DFT results

When ordered Cs1.5Na0.5InBr3 (No. 12) is calculated with HSE06, the calculated min. direct gap is 3.43 eV and the calculated band gap with SOC is 3.39 eV.
When the complex formed by a boron atom occupying a gallium lattice site and lithium in an interstitial position in zinc-blende gallium monoarsenide is calculated with HSE06, the complex binding energy (energy cost of separating the pair) for (B_Ga–Li_i)[+1] from B_Ga[0] + Li_i[+1] is -0.10 eV.
We ran r2SCAN shifted to the HSE06 gap on stannite CuZn2GaSe4 and found that its static index of refraction (electronic only) is 2.62, its high-frequency dielectric constant is 6.87, its real refractive index (589 nm) is 2.91, its long-wavelength birefringence is 0.026, its optical anisotropy Δn (589 nm) is 0.072 and its direct absorption onset at α = 1 μm⁻¹ is 1.88 eV.
We ran r2SCAN on Ca3Ir2Si4 (C2/m) and found that its real dielectric function ε1(633 nm) is 4.2 and its dielectric loss factor ε″ at 633 nm wavelength is 14.
When Ni4Pd3 (I4/mmm) is calculated with BEEF-vdW, the density of states within about 0.2 eV of the Fermi energy is 1.370 states/eV per atom, the spin polarization around the Fermi energy is -71.90 % and the largest local magnetic moment (spin contribution) is 0.763 μ_B.
When interstitial O in amorphous La2O3 is calculated with HSE06 (remark: this method failed its lab check; a learned potential made the glass), the σ of ε(+1/0) − E_VBM over sites is 0.21 eV, the σ of ε(0/-1) − E_VBM over sites is 0.20 eV, the σ of ε(-1/-2) − E_VBM over sites is 0.17 eV and the σ of ε(0/-2) − E_VBM over sites is 0.06 eV.
When a TaPd3(0001) slab (No. 194) (thickness t = 11.5 Å) is calculated with r2SCAN+SOC, the surface formation energy is 1.82 J/m².
We ran LAK on Hf4CrCN4 (I4mm) (remark: doubtful: it includes the strain energy of another functional's geometry) and found that its formation energy from the elements is -1.49 eV per atom.
When Mg4SO3 (No. 38) is calculated with PBEsol, the static εr is 7.1.
We ran r2SCAN + spin-orbit coupling on Li3YSc2Se6 (C2/m) and found that its spin-orbit splitting energy Δ0 of the valence band is 0.42 eV, its SOC-induced valence-band spin splitting is 0.00 meV, its VB spin-splitting coefficient α is 0.00 eV Å, its conduction-band spin splitting Δc is 0.00 meV and its conduction-band spin-splitting coefficient α is 0.00 eV Å.
When Fr2Rb2Cu3AgTe4 (No. 8) is calculated with PBEsol, the B0 is 31 GPa.
We ran r2SCAN+rVV10 on Rb2SiSe3 (C2/m) and found that its valence-band separation Ev1 − Ev2 is 0.08 eV.
When conduction-band electrons in Ba3Bi2O6 (No. 2) is calculated with r2SCAN + spin-orbit coupling, the Seebeck coefficient at 900 K and a carrier concentration of 1e+18 cm⁻³ is -749 μV K⁻¹, the Seebeck coefficient at 900 K and a carrier concentration of 1e+19 cm⁻³ is -550 μV K⁻¹, the Seebeck coefficient at 900 K and a carrier concentration of 1e+20 cm⁻³ is -352 μV K⁻¹ and the Seebeck coefficient at 900 K and a carrier concentration of 1e+21 cm⁻³ is -158 μV K⁻¹.
We ran r2SCAN+rVV10 on silver(II) hexafluoroantimonate (No. 2) and found that its valence-band effective DOS at room temperature is 1.4e+21 cm^-3 and its ΔE to next VB (same spin) is 0.25 eV.
We ran r2SCAN+U+rVV10 on FeCl6 (No. 2) and found that its formation energy relative to the convex hull is 91 meV atom⁻¹ and its mass per unit volume is 2.59 g/cm3.
We ran r2SCAN+rVV10 on zirconium tritelluride (No. 11) and found that its G-modulus is 19 GPa and its modulus of elasticity in tension is 48 GPa.